First-principles data

[r²SCAN] LaY2In9 (P4/mmm, No. 123): bare Drude plasma energy = 5.53 eV, first (lowest) plasmon energy = 12.03 eV, −Re(ε)/Im(ε) at a wavelength of 633 nm = 0.67, solar absorptance αs (opaque) = 29 %, visible light transmittance of a 10 nm film = 18 %, hyperbolic spectral bandwidth Δ(ħω) = 0.00 eV